Simulation summary

We ran r²SCAN with HSE06 band edges on Zr on La's site in rhombohedral LaAlO3 in R-3c (in the growth that favours it most) and found that its charge-state +1 formation energy (E$_F$ at the VB maximum) is -2.04 eV, its charge-state 0 formation energy (E$_F$ at the VB maximum) is 2.40 eV and its charge-state -1 formation energy (E$_F$ at the VB maximum) is 7.70 eV.